Calculated properties

Task: estimate the PBE result for Ho2SmLa2Co15 (P4/mmm).
Answer: conventional cell volume (Z = 1) 317.4 Å³

Task: estimate the PBEsol result for BaMgGa3 (I-4m2).
Answer: cell volume (Z = 2) 230.1 Å³ and volume per atom 23.01 Å³

Q: What does r2SCAN give for trigonal tellurium (remark: doubtful: it relaxed to a cell whose proportions differ from the given one's by over 8%)?
A: The unit-cell volume (3 atoms) is 108.4 Å³.

Q: What does r2SCAN give for Sc3InGa2Al4N10 (C2)?
A: The unit cell volume is 489.8 Å³, the number of formula units Z is 2 and the volume per atom is 12.24 Å³.

Task: estimate the PET-OMat-S (machine-learned potential) result for PbSi5Ge6 (C222).
Answer: unit cell volume 562.6 Å³, number of formula units Z 2 and volume per atom 23.44 Å³

Task: estimate the HISS result for Ta2Pd5RuSi4 (I4/mmm).
Answer: volume of the unit cell (24 atoms) 339.5 Å³

Q: What does BLYP give for B2 RuAl (Pm-3m)?
A: The volume of the conventional unit cell (2 atoms) is 28.11 Å³.

Task: estimate the r²SCAN+rVV10 result for Na2Ag4PbBr4Cl4 (I4/mmm).
Answer: cell volume V (Z = 2) 738.0 Å³

Task: estimate the PBE+U result for CdV3PbO9 (Cc).
Answer: cell volume 772.8 Å³, number of formula units Z 4 and volume per atom 13.80 Å³

Q: What does r2SCAN give for Gd7Pd3 (P63mc)?
A: The volume of the conventional unit cell is 553.6 Å³, the number of atoms in the cell is 20 and the volume per atom is 27.68 Å³.

Q: What does r2SCAN give for NiPd2Zn (Fm-3m)?
A: The unit cell volume (Z = 4) is 214.1 Å³.

Q: What does r2SCAN give for EuSi(BO3)2 (R-3)?
A: The volume of the unit cell (hexagonal axes, 30 atoms) is 305.4 Å³ and the volume per atom is 10.18 Å³.

Q: What does rev-vdW-DF2 give for germanium carbide (P63/mmc)?
A: The unit cell volume is 64.95 Å³ and the number of atoms in the cell is 4.

Q: What does r2SCAN give for V3GeN (Cmcm)?
A: The unit cell volume (Z = 4) is 234.6 Å³.

Task: estimate the HSE06 result for NbMoIr2Al4 (P-4m2).
Answer: unit cell volume 121.5 Å³, number of formula units Z 1 and volume per atom 15.19 Å³

Q: What does PBE give for ScBiO2Se (Cmcm)?
A: The unit cell volume (20 atoms) is 348.5 Å³.